Calculated properties

Q: What does r2SCAN give for BiIrTi6 (space group Pm-3)?
A: The G-modulus is 53.8 GPa, the tensile modulus is 143 GPa, the Poisson's ratio is 0.33, the ρ_calc is 8.44 g cm⁻³, the incompressibility K is 139 GPa and the universal anisotropy factor A_U is 0.33.

Q: What does r²SCAN+rVV10 give for Zr2PdTe4 (space group C2/m)?
A: The G-modulus is 30.5 GPa, the tensile modulus is 78.6 GPa, the Poisson's ratio is 0.29, the ρ_calc is 7.21 g cm⁻³, the incompressibility K is 61.3 GPa and the universal anisotropy factor A_U is 0.26.

Q: What does r2SCAN give for VIn3O6 (space group Ia-3)?
A: The G-modulus is 70 GPa and the tensile modulus is 185 GPa.

Task: estimate the r2SCAN result for Y3SiO (space group Pnma).
Answer: G-modulus 56.2 GPa, tensile modulus 139 GPa, Poisson's ratio 0.24, ρ_calc 4.96 g cm⁻³, incompressibility K 88.0 GPa and universal anisotropy factor A_U 0.14